Computed values

LaO₁₉Ta₇ [P-6c2], XPS La 3d5/2 signal by DFT-HSE06 → binding energy relative to the valence band maximum 827.09 eV
Ag₂S₃ [Fdd2], XPS S 2p signal, reference: 2H-TaS2, in space group 194 by DFT-r2SCAN → binding energy relative to the valence band maximum 163.01 eV, core-level shift 2.20 eV, initial-state contribution to the core-level shift 1.79 eV, screening contribution to the core-level shift 0.41 eV
As₂Se₃ [C2/m], XPS Se 3d signal, reference: 2H-NbSe2, in space group 194 by DFT-r2SCAN → binding energy relative to the valence band maximum 53.61 eV, core-level shift 0.51 eV, initial-state contribution to the core-level shift 0.50 eV, screening contribution to the core-level shift 0.00 eV
Ba₄O₁₀Sn₃ [I4/mmm], XPS Sn 3d signal, reference: white tin, in space group 141 by DFT-r2SCAN → binding energy relative to the valence band maximum 484.34 eV, core-level shift -0.56 eV, initial-state contribution to the core-level shift -2.23 eV, screening contribution to the core-level shift 1.68 eV